Calculated properties

Task: estimate the r²SCAN+SOC result for MnNiRhIn (F-43m).
Answer: Mn orbital moment for magnetization along the a axis 0.013 Bohr magnetons, Ni orbital moment for magnetization along the a axis 0.038 Bohr magnetons and Rh orbital moment for magnetization along the a axis 0.022 Bohr magnetons

Q: What does DFT-r2SCAN give for Sc<sub>2</sub>CuN (Cmcm)?
A: The σ<sub>abs</sub>/V for a small spherical nanoparticle in water at λ = 400–700 nm is 19 μm²/μm³ and the σ<sub>abs</sub>/V for a small spherical nanoparticle in water at λ = 700–1350 nm is 6.4 μm²/μm³.

Task: estimate the DFT-r2SCAN result for VCu5Au6 (Immm).
Answer: average Bader volume of V 10.4 Å^3, average Bader volume of Cu 11.2 Å^3 and average Bader volume of Au 18.7 Å^3

Task: estimate the DFT-r2SCAN result for the (1 1 2) Bi<sub>2</sub>O<sub>2</sub>Te surface (I4/mmm).
Answer: valence band maximum below the vacuum level 4.69 eV

Q: What does r²SCAN+U give for beta-NaFeO<sub>2</sub>?
A: The calculated minimum direct band gap is 3.57 eV.

Task: estimate the r²SCAN+U result for Cu<sub>2</sub>CrTi<sub>3</sub>(PO<sub>4</sub>)<sub>6</sub> (P1).
Answer: average Bader volume of Cu 12.2 Å^3, average Bader volume of Cr 7.5 Å^3, average Bader volume of Ti 6.7 Å^3, average Bader volume of P 2.8 Å^3 and average Bader volume of O 15.1 Å^3

Q: What does DFT-HSE06 give for MgO (Ibam)?
A: The calculated E<sub>g</sub> is 4.75 eV.
In experiments on MgO (Fm-3m), the band gap is 7.7 eV (approximate).

Task: estimate the rSCAN result for Sn substituting for C (site 6 of 6) in GeSiC3 (Cm) (1 in 18).
Answer: electronic DOS in a window of about ±0.4 eV centered on the Fermi energy 0.097 states/eV per atom

Task: estimate the DFT-PBEsol result for ordered ZrSiSe<sub>0.75</sub>S<sub>0.25</sub> (I4mm).
Answer: G<sub>VRH</sub> 74.31 GPa, modulus of elasticity (Hill average) 182.8 GPa, maximum zone-centre phonon frequency ω<sub>max</sub> of the modelled cell 392.1 cm-1, mixing energy relative to ZrSiS and ZrSiSe in the P4/nmm structure 8.223 meV atom⁻¹, Poisson's ratio ν<sub>H</sub> in the Hill approximation 0.230 and longitudinal sound speed in the polycrystalline material 6.031 km s⁻¹

Q: What does DFT-HSE06 give for Hf substituting for Sc (next to 7 Cu, 6 Sc and 1 Zn) in Sc6Cu5Zn (Cmmm) (1 in 18)?
A: The substitution energy is 0.53 eV.

Q: What does DFT-r2SCAN give for Th2Cd3Pb3 (Pmmm)?
A: The NN Cd–Cd separation is 3.23 Å, the shortest Cd–Pb bond length is 3.29 Å and the shortest Th–Pb bond length is 3.30 Å.

Task: estimate the OFR2 result for Ta<sub>3</sub>B<sub>4</sub> (Immm).
Answer: calculated E<sub>g</sub> 0.00 eV

Q: What does DFT-r2SCAN give for Sc<sub>2</sub>FePdC (P4/mmm)?
A: The principal EFG component V<sub>zz</sub> at the Sc site is -7.98 ×10²¹ V/m², the EFG asymmetry parameter η at the Sc site is 0.18, the magnitude of the Sc quadrupole coupling constant is 42.4 MHz, the frequency of the uppermost Sc NQR line is 9.06 MHz, the principal EFG component V<sub>zz</sub> at the Fe site is -11.4 ×10²¹ V/m² and the EFG asymmetry parameter η at the Fe site is 0.00.

Q: What does DFT-HSE06 give for Hf on Al's site in amorphous Al2O3 (mean over sites) (remark: this method failed its lab check; a learned potential made the glass)?
A: The effective correlation energy U for charge state 0 is -0.16 eV.

Q: What does DFT-PBEsol give for Cs<sub>2</sub>PbBrI<sub>3</sub> (Immm)?
A: The calculated lowest direct bandgap is 1.716 eV.

Task: estimate the r²SCAN+rVV10 result for 2H-SnS2 (P-3m1) (-1.5% biaxial strain in the (0001) plane).
Answer: volume per atom 22.6 Å³/atom